First-principles data

* Al7AgLa2 (space group P4mm, No. 99): PBEsol unit cell volume (Z = 1) 206.7 Å³
* La2Se3 (space group R-3c): r2SCAN unit cell volume (hexagonal axes, 30 atoms) 1009 Å³, volume per atom 33.62 Å³
* BaMgFeH6 (space group F-43m): PBEsol unit cell volume 378.1 Å³, number of formula units Z 4, volume per atom 10.50 Å³
* vanadium dioxyfluoride (VO2F) (space group Pc, No. 7): r2SCAN unit cell volume 102.7 Å³, number of atoms in the cell 8
* SnHfSr2O6 (space group P4/m, No. 83): CHGNet 0.3.0+D3(BJ) (machine-learned potential) unit cell volume 136.0 Å³, number of atoms in the cell 10
* Pb2SSe (space group R-3m, No. 166): PET-MAD-S 1.6 (machine-learned potential) unit cell volume (hexagonal axes) 337.5 Å³, number of formula units Z 3
* GaPt3V12 (space group Pmmm, No. 47): r2SCAN unit cell volume 219.2 Å³, number of formula units Z 1
* Cs2SbF5 (space group Cm, No. 8): r2SCAN unit cell volume 341.3 Å³, number of formula units Z 2
* ordered Sn0.5Ge0.5Se (space group P4/mmm, No. 123): LDA unit cell volume (4 atoms) 93.79 Å³
* Gd2Ti2O7 (space group C2/m): PBEsol unit cell volume (Z = 2) 329.8 Å³
* TiZr2N4 (space group Amm2, No. 38): r2SCAN unit cell volume (Z = 4) 317.2 Å³
* VTaO3F4 (space group P3m1, No. 156): r2SCAN unit cell volume (Z = 1) 134.0 Å³
* BeHoSi (space group P4/nmm, No. 129): r2SCAN unit cell volume 100.7 Å³, number of atoms in the cell 6
* ordered InP0.5Sb0.5 (space group Cm, No. 8): OFR2 unit cell volume 473.3 Å³, number of atoms in the cell 16
* Ru3FeSi2 (space group P4/mmm, No. 123): r2SCAN unit cell volume (6 atoms) 75.66 Å³, volume per atom 12.61 Å³
* MgNaP (space group R-3m, No. 166): r2SCAN unit cell volume (hexagonal axes) 384.3 Å³, number of atoms in the cell 18
* GdCs5O4 (space group Cmc21, No. 36): r2SCAN unit cell volume (Z = 4) 1184 Å³, volume per atom 29.61 Å³
* Cd3MgS2Te2 (space group Pm): HSE06 unit cell volume 236.9 Å³, number of formula units Z 1
* Zn2SSe (space group P-4m2, No. 115): vdW-DF2 unit cell volume 92.73 Å³, number of formula units Z 1
* CoAcO3 (space group R-3c, No. 167): r2SCAN unit cell volume (hexagonal axes, Z = 6) 357.3 Å³
* dinickel phosphide (Ni2P) (space group P-62m, No. 189): r²SCAN+rVV10 unit cell volume 97.20 Å³, number of formula units Z 3, volume per atom 10.80 Å³
* IrC4N2H4Br2 (space group Cmmm): SCAN+rVV10 unit cell volume (26 atoms) 315.7 Å³
* HgTe (space group F-43m): PBEsol+SOC unit cell volume 275.2 Å³, number of formula units Z 4
* C21H14O2Se (space group P1): r²SCAN+rVV10 unit cell volume 388.4 Å³, number of atoms in the cell 38
* ZrSr2GeO6 (space group C2/m, No. 12): PBE unit cell volume (20 atoms) 254.9 Å³
* Ti2Rh9Ir (space group P4/mmm): r2SCAN unit cell volume (Z = 1) 167.2 Å³
* Nb2PdTe6 (space group C2/m, No. 12): r²SCAN+D3(BJ)-ATM unit cell volume 494.2 Å³, number of formula units Z 2
* ZnSnSSe (space group R3m, No. 160): vdW-DF-cx unit cell volume (hexagonal axes) 334.7 Å³, number of atoms in the cell 12
* W3VZr2Si3 (space group Amm2, No. 38): PBEsol unit cell volume 281.1 Å³, number of formula units Z 2, volume per atom 15.62 Å³
* Hf3SnO8 (space group Amm2): PBE unit cell volume 277.6 Å³, number of atoms in the cell 24
* Al2Ga4N3As2P (space group R3, No. 146): r2SCAN unit cell volume (hexagonal axes, 36 atoms) 575.2 Å³, volume per atom 15.98 Å³
* CuAl2-type NiTa2 (space group I4/mcm, No. 140): PBE unit cell volume 188.8 Å³, number of atoms in the cell 12